DFT results

formula, symmetry, method, result
Ba2PbSiZn2, P-6m2, PBEsol, unit cell volume 173.5 Å³; number of atoms in the cell 6; volume per atom 28.91 Å³
MgO5Zn4, R3m, PBEsol, unit cell volume (hexagonal axes) 355.5 Å³; number of atoms in the cell 30